Simulation summary

| crystal | space group | system | theory | magnetic moment [μB per atom] |
|---|---|---|---|---|
| hexagonal MnW7S16 | P-6m2 | - | HSE06+D3 | 0.05 |
| tetragonal CuCo2Se2 | P-4m2 | - | DFT-r2SCAN | 0.00 |
| monoclinic CuFeSc2O6 | C2/m | - | r²SCAN+U | 0.00 |
| V4CoSe8 | C2/m | on the lattice of Ti4CoSe8 | DFT-PBEsol | 0.20 |